cubic perovskite PbSnO3 by DFT-PBEsol => volume of the unit cell 67.30 Å³, number of formula units Z 1
Na3Pd in Pnma by DFT-r2SCAN => unit cell volume 410.6 Å³, number of atoms in the cell 16, volume per atom 25.66 Å³
RhPt6Au in C2/m by DFT-r2SCAN => cell volume V (16 atoms) 246.9 Å³
CuSiP2 in I-42d by DFT-r2SCAN => unit cell volume (16 atoms) 283.6 Å³
ZnMn2SiS5 in C2221 by r2SCAN+rVV10 => unit cell volume (36 atoms) 758.9 Å³, volume per atom 21.08 Å³
BaTa2O6 in P-31m by DFT-PBEsol => volume of the conventional unit cell 139.0 Å³, number of formula units Z 1
vacancy-ordered double perovskite K2TiCl6 in Fm-3m by PET-MAD-S 1.6 (machine-learned potential) => unit-cell volume 946.1 Å³, number of atoms in the cell 36
Ta3In in Pm-3n by HSE12s => unit-cell volume (Z = 2) 148.8 Å³
Ag3Sb4Te8 in C2/m by r2SCAN+rVV10 => unit-cell volume (30 atoms) 872.4 Å³
MgAl2SnO6 in P-3m1 by vdW-DF3-opt2 => conventional cell volume 112.7 Å³, number of atoms in the cell 10, volume per atom 11.27 Å³
Li3P in Pm-3n by WC => volume of the unit cell (Z = 2) 107.9 Å³, volume per atom 13.49 Å³
NaCl-type LaN by DFT-r2SCAN => unit-cell volume (Z = 4) 149.3 Å³
wurtzite LiBr by DFT-PBEsol => volume of the unit cell (4 atoms) 98.01 Å³
Ta2PtCu3 in R-3m by r2SCAN+SOC => conventional cell volume (hexagonal axes, Z = 3) 254.3 Å³
CuS in F-43m by r2SCAN+rVV10 => volume of the unit cell (Z = 4) 136.2 Å³, volume per atom 17.02 Å³
CuInCl4 in P-42c by r2SCAN+rVV10 => cell volume (Z = 2) 301.3 Å³
AuAg in R-3m by DFT-PBE => unit-cell volume (hexagonal axes, 6 atoms) 107.0 Å³
BaGaTaO5 in C2/c by DFT-r2SCAN => unit cell volume 462.6 Å³, number of formula units Z 4
SrRh4Si3 in P21/m by DFT-r2SCAN => volume of the unit cell 256.5 Å³, number of atoms in the cell 16
LiAlGeTe4 in I-4 by r2SCAN+rVV10 => cell volume 434.0 Å³, number of atoms in the cell 14, volume per atom 31.00 Å³
CdCo2O3 in P3m1 by DFT-PBE (remark: not the ground state) => cell volume V (Z = 1) 78.90 Å³
LiRhS2 in P-3m1 by DFT-r2SCAN => cell volume V 62.84 Å³, number of formula units Z 1, volume per atom 15.71 Å³
TaNi2Cu in I4/mmm by DFT-r2SCAN => volume of the conventional unit cell 98.80 Å³, number of formula units Z 2
Zr5InPb3 in P63/mcm by DFT-r2SCAN => unit cell volume (18 atoms) 412.9 Å³
Mo3Ag in Pm-3m by DFT-PBE => volume of the unit cell (Z = 1) 63.59 Å³
La3AgO5 in P3m1 by DFT-r2SCAN => unit-cell volume 1290 Å³, number of atoms in the cell 72, volume per atom 17.92 Å³
WCl3 in C2/m by r2SCAN+U+rVV10 => cell volume V 385.1 Å³, number of atoms in the cell 16
Ca2CuIrO6 in P-1 by r2SCAN+U => cell volume (Z = 1) 116.6 Å³
Ba2ZrGeO6 in P4/mmm by MS1 => unit cell volume 134.6 Å³, number of formula units Z 1, volume per atom 13.46 Å³
InGa2Sb3 in Cm by MACE-MPA-0+D3(BJ) (machine-learned potential) => cell volume (12 atoms) 367.0 Å³
ZrPbH3 in Cmcm by DFT-PBE => unit cell volume 261.2 Å³, number of formula units Z 4
Ta2Ni3Ge in P63/mmc by DFT-r2SCAN => volume of the conventional unit cell 158.4 Å³, number of formula units Z 2, volume per atom 13.20 Å³